First-principles data

crystal & space group & method & result \\
\hline
cesium hexachloromolybdate(IV) (Cs$_{2}$MoCl$_{6}$) & Fm$\bar{3}$m, #225 & r2SCAN+U+rVV10 & Cs-projected mean phonon frequency 58 cm^-1; Mo-projected mean phonon frequency 188 cm^-1; Cl-projected mean phonon frequency 165 cm^-1 \\
BaSbBr & P2$_{1}$/m, #11 & r2SCAN+rVV10 & first moment of the normalized phonon density of states 93 cm^-1; Debye temperature from the mean lattice vibrational frequency 179 K; largest gap in the phonon spectrum 0 cm^-1; ZPE 17.4 meV atom⁻¹; specific heat at constant volume at 298 K 0.217 J g⁻¹ K⁻¹ \\
SrTiN$_{2}$ & P4/nmm, #129 & r2SCAN & Sr-projected mean phonon frequency 131 cm^-1; Ti-projected mean phonon frequency 344 cm^-1; N-projected mean phonon frequency 461 cm^-1 \\
MgAl(HPO4)(PO4)·2H2O & P21 & r2SCAN & Mg-projected mean phonon frequency 318 cm^-1; Al-projected mean phonon frequency 481 cm^-1; H-projected mean phonon frequency 1670 cm^-1; P-projected mean phonon frequency 651 cm^-1; O-projected mean phonon frequency 500 cm^-1 \\
Cu2Mg11O13 & C2/m & r2SCAN & Cu-projected mean phonon frequency 204 cm^-1; Mg-projected mean phonon frequency 346 cm^-1; O-projected mean phonon frequency 437 cm^-1 \\
BaMoSbO6 & P312 & r2SCAN+U & Ba-projected mean phonon frequency 83 cm^-1; Mo-projected mean phonon frequency 261 cm^-1; Sb-projected mean phonon frequency 227 cm^-1; O-projected mean phonon frequency 436 cm^-1 \\
Na4VO4(OH) & Pnma & r2SCAN & Na-projected mean phonon frequency 189 cm^-1; V-projected mean phonon frequency 421 cm^-1; O-projected mean phonon frequency 389 cm^-1; H-projected mean phonon frequency 1596 cm^-1 \\
FeTaMoO$_{6}$ & P4$_{2}$nm, #102 & r2SCAN+U & Fe-projected mean phonon frequency 201 cm^-1; Ta-projected mean phonon frequency 154 cm^-1; Mo-projected mean phonon frequency 247 cm^-1; O-projected mean phonon frequency 440 cm^-1 \\
SrZnCoF6 & P-31c & r2SCAN+U & Sr-projected mean phonon frequency 137 cm^-1; Zn-projected mean phonon frequency 192 cm^-1; Co-projected mean phonon frequency 220 cm^-1; F-projected mean phonon frequency 269 cm^-1 \\
Na$_{2}$AgP$_{2}$O$_{7}$ & C2/c, #15 & r2SCAN & Na-projected mean phonon frequency 193 cm^-1; Ag-projected mean phonon frequency 140 cm^-1; P-projected mean phonon frequency 622 cm^-1; O-projected mean phonon frequency 503 cm^-1 \\
BaLaCuO$_{4}$ & I4mm, #107 & r2SCAN & first moment of the normalized phonon density of states 264 cm^-1; Debye temperature from the mean lattice vibrational frequency 506 K; ZPE 49.0 meV atom⁻¹; specific heat at constant volume at 298 K 0.370 J g⁻¹ K⁻¹ \\
AuInS$_{2}$ & R$\bar{3}$m, #166 & r2SCAN & Au-projected mean phonon frequency 72 cm^-1; In-projected mean phonon frequency 118 cm^-1; S-projected mean phonon frequency 276 cm^-1 \\
LaCuOSe & P4/nmm & r2SCAN & La-projected mean phonon frequency 134 cm^-1; Cu-projected mean phonon frequency 87 cm^-1; O-projected mean phonon frequency 373 cm^-1; Se-projected mean phonon frequency 138 cm^-1 \\
BiCoSbO$_{6}$ & P4$_{2}$nm, #102 & r2SCAN+U & Bi-projected mean phonon frequency 156 cm^-1; Co-projected mean phonon frequency 213 cm^-1; Sb-projected mean phonon frequency 230 cm^-1; O-projected mean phonon frequency 435 cm^-1 \\
lanthanum oxycarbonate (La$_{2}$O$_{2}$(CO$_{3}$)) & C2/c, #15 & r2SCAN & La-projected mean phonon frequency 141 cm^-1; C-projected mean phonon frequency 1007 cm^-1; O-projected mean phonon frequency 436 cm^-1 \\
TiCuSi & Pnma, #62 & r2SCAN & Ti-projected mean phonon frequency 227 cm^-1; Cu-projected mean phonon frequency 179 cm^-1; Si-projected mean phonon frequency 333 cm^-1 \\
Mn$_{3}$CrS$_{6}$ & R$\bar{3}$, #148 & r2SCAN & Mn-projected mean phonon frequency 186 cm^-1; Cr-projected mean phonon frequency 190 cm^-1; S-projected mean phonon frequency 219 cm^-1 \\
BaPtTeO$_{6}$ & P312, #149 & r2SCAN & Ba-projected mean phonon frequency 96 cm^-1; Pt-projected mean phonon frequency 198 cm^-1; Te-projected mean phonon frequency 253 cm^-1; O-projected mean phonon frequency 464 cm^-1 \\
yttrium formate (Y(HCO$_{2}$)$_{3}$) & R3m, #160 & r2SCAN & Y-projected mean phonon frequency 174 cm^-1; H-projected mean phonon frequency 1682 cm^-1; C-projected mean phonon frequency 920 cm^-1; O-projected mean phonon frequency 495 cm^-1 \\
EuIrAgH$_{6}$ & F$\bar{4}$3m, #216 & r2SCAN & first moment of the normalized phonon density of states 752 cm^-1; Debye temperature from the mean lattice vibrational frequency 1443 K; largest gap in the phonon spectrum 704 cm^-1; ZPE 139.9 meV atom⁻¹; specific heat at constant volume at 298 K 0.256 J g⁻¹ K⁻¹ \\
marcasite-type iron diphosphide & Pnnm, #58 & r2SCAN & Fe-projected mean phonon frequency 308 cm^-1; P-projected mean phonon frequency 354 cm^-1 \\
CaZn2Si2O7·H2O & Aea2 & r2SCAN & Ca-projected mean phonon frequency 204 cm^-1; Zn-projected mean phonon frequency 190 cm^-1; H-projected mean phonon frequency 1687 cm^-1; Si-projected mean phonon frequency 586 cm^-1; O-projected mean phonon frequency 484 cm^-1 \\
FeSn2 & I4/mcm & r2SCAN & Fe-projected mean phonon frequency 173 cm^-1; Sn-projected mean phonon frequency 113 cm^-1 \\
GeV$_{4}$S$_{8}$ & F$\bar{4}$3m, #216 & r2SCAN & Ge-projected mean phonon frequency 198 cm^-1; V-projected mean phonon frequency 227 cm^-1; S-projected mean phonon frequency 267 cm^-1 \\
CrSnIrO6 & P42nm & r2SCAN+U & first moment of the normalized phonon density of states 409 cm^-1; Debye temperature from the mean lattice vibrational frequency 785 K; largest gap in the phonon spectrum 86 cm^-1; ZPE 76.1 meV atom⁻¹; specific heat at constant volume at 298 K 0.350 J g⁻¹ K⁻¹ \\
BiGeTe3 & P-31m & r2SCAN+rVV10 & Bi-projected mean phonon frequency 69 cm^-1; Ge-projected mean phonon frequency 185 cm^-1; Te-projected mean phonon frequency 94 cm^-1 \\
PtBe5 & F-43m & r2SCAN & first moment of the normalized phonon density of states 455 cm^-1; Debye temperature from the mean lattice vibrational frequency 874 K; largest gap in the phonon spectrum 131 cm^-1; ZPE 84.7 meV atom⁻¹; specific heat at constant volume at 298 K 0.418 J g⁻¹ K⁻¹ \\
FeV$_{2}$O$_{6}$ & C2/m, #12 & r2SCAN+U & Fe-projected mean phonon frequency 180 cm^-1; V-projected mean phonon frequency 379 cm^-1; O-projected mean phonon frequency 441 cm^-1 \\
Ca$_{2}$InN & Cmcm, #63 & r2SCAN & Ca-projected mean phonon frequency 203 cm^-1; In-projected mean phonon frequency 77 cm^-1; N-projected mean phonon frequency 362 cm^-1 \\
Gd(OH)$_{2}$Cl & P2$_{1}$/m, #11 & r2SCAN & Gd-projected mean phonon frequency 126 cm^-1; O-projected mean phonon frequency 414 cm^-1; H-projected mean phonon frequency 1636 cm^-1; Cl-projected mean phonon frequency 157 cm^-1 \\
In$_{2}$SnO$_{5}$ & Pnma, #62 & r2SCAN & In-projected mean phonon frequency 152 cm^-1; Sn-projected mean phonon frequency 222 cm^-1; O-projected mean phonon frequency 429 cm^-1 \\
BeIn$_{2}$Se$_{4}$ & I$\bar{4}$2m, #121 & r2SCAN+rVV10 & Be-projected mean phonon frequency 443 cm^-1; In-projected mean phonon frequency 127 cm^-1; Se-projected mean phonon frequency 148 cm^-1 \\